Calculated properties

- Bi2Mg2Na in C2/m, wavelength: 633, thickness: 10: r2SCAN+rVV10 a* (+ red, − green) 6, b* (yellowness/blueness) 11, metric chroma (C*) 13, integrated solar absorptance A_sol of an optically flat surface 52 %, light transmittance τv of a layer of thickness 10 nm under daylight illumination 61 %, width of the photon-energy range with indefinite permittivity 2.01 eV
- KBa3Ca12Nb16O48 in Fm-3, wavelength: 633, thickness: 10: DFT-r2SCAN a* (+ red, − green) 70, b* (yellowness/blueness) 27, metric chroma (C*) 75, integrated solar absorptance A_sol of an optically flat surface 40 %, light transmittance τv of a layer of thickness 10 nm under daylight illumination 98 %, width of the photon-energy range with indefinite permittivity 0.00 eV